orthorhombic RbPSeS₂ [Immm, #71]
functional: DFT-HSE06
calculated E_gap: 2.30 eV

AgLi2LaBi2 [P-3m1]
functional: DFT-PBEsol
mean atomic volume: 23.4 Å³ per atom

tetragonal NiPd₆InTe [P4/mmm, #123], double counting: fixed, bands: pbesol, kelvin: 600
functional: PBEsol+DMFT at 600 K with a fixed double counting, paramagnetic
paramagnetic DMFT band gap: 0.0 eV
maximum persistent local moment μ_loc (one Cartesian component, paramagnetic DMFT): 0.85 μB
largest single-axis instantaneous local moment from dynamical mean-field theory: 1.05 μB

Sr3YCr2O8 [P1]
functional: r2SCAN+U
first moment of the normalized strontium partial phonon density of states: 151 cm-1
first moment of the normalized yttrium partial phonon density of states: 166 cm-1
first moment of the normalized chromium partial phonon density of states: 329 cm-1
first moment of the normalized oxygen partial phonon density of states: 394 cm-1

ilmenite-type calcium metastannate, tin antisite on the calcium site (Sn_Ca)
functional: DD-RSH-CAM
remark: further charges may be stable
charge-state transition level (0/+2) referenced to the VBM: 4.43 eV
charge-state transition level (0/+2) under the CBM: 1.89 eV

trigonal MgCd₂ZnSe₄ (11-20) surface [P3m1, #156], 8.4 Å film
functional: HISS
calculated minimum vertical band gap: 3.189 eV

tetragonal VRu₄Ga₃ [I4/mmm, #139]
functional: DFT-r2SCAN
plasma frequency ω_p: 4.45 eV
Fermi velocity v_F (rms): 3.83 ×10⁵ m/s
interconnect figure of merit ρλ: 10.9 ×10⁻¹⁶ Ω m²
minimum unscreened plasma frequency: 3.85 eV
largest intraband plasma frequency: 4.72 eV
ρλ product along the best axis: 10.4 ×10⁻¹⁶ Ω m²

Ag2BeSiSe4 [I-4]
functional: DFT-r2SCAN
electron occupation of the 4d subshell per silver atom: 9.9
silver 4d band centre (filled states only, valence band top at zero): -3.07 eV
electron occupation of the 3p subshell per silicon atom: 2.3
electron occupation of the 4p subshell per selenium atom: 4.6
selenium 4p band centre (filled states only, valence band top at zero): -2.93 eV

Nd2GeCl2 [P-3m1]
functional: DFT-HSE06
remark: 4f levels left out
calculated E_g (direct): 0.79 eV

rhombohedral FeIn(BO₃)₂ [R-3, #148], at 600 K
functional: r2SCAN+U
phonon frequency below which 50% of the heat is carried: 86 cm-1
phonon frequency below which 90% of the heat is carried: 242 cm-1

orthorhombic ScSbS₂F₂ [Pmn2₁, #31]
functional: rVV10
polycrystalline shear modulus in the Voigt-Reuss-Hill approximation: 13.13 GPa
polycrystalline Young's modulus (Hill): 34.02 GPa
Poisson's ratio (Voigt–Reuss–Hill average): 0.295
polycrystalline P-wave velocity: 3.532 km/s
transverse sound velocity v_t of the polycrystalline aggregate: 1.903 km/s

orthorhombic Ta₂Mn₃Al [Cmmm, #65]
functional: rVV10
remark: doubtful: it includes the strain energy of another functional's geometry
heat of formation: -0.27 eV/atom

orthorhombic La₂PdGa₃ [Fmmm, #69], on the lattice of Sr2PdGa3
functional: DFT-r2SCAN
mean nearest-neighbour (NN) spacing: 2.782 angstrom
average nearest-neighbor distance at the 12-coordinate La site: 3.415 angstrom

tetragonal Fe₄NiAl₅ (110) surface [P4/mmm, #123], 4.0 Å film
functional: DFT-HSE06
maximum site-projected spin moment: 3.007 μB

tetragonal Fe₂MnAl [I4mm, #107], Mn 2p core level, reference: ferromagnetic MnP, in space group 62
functional: DFT-r2SCAN
binding energy below the Fermi energy: 638.55 eV
BE shift: -0.15 eV
initial-state contribution to the core-level shift: -0.50 eV
screening contribution to ΔE_B: 0.35 eV

trigonal Ba₃NiSn₂O₉ [P-3m1, #164], at 300 K
functional: r2SCAN+U
lattice thermal conductivity along the a axis within a single 100 nm grain: 2.9 W m-1 K-1
phonon thermal conductivity in the b direction inside one 100 nm grain: 2.9 W m-1 K-1
κ_L along c in a single 100 nm grain: 2.5 W m-1 K-1